Calculated properties

With PET-MAD-S 1.6 (machine-learned potential), we obtain for fluorite-type CoSi2 (Fm-3m) a unit cell volume of 149.7 Å³ and a number of formula units Z of 4.

With PET-OMAD-S (machine-learned potential), we obtain for tetragonal Cu-Al compound Cu<sub>3</sub>Al (I4/mmm) a unit cell volume (8 atoms) of 95.43 Å³ and a volume per atom of 11.93 Å³.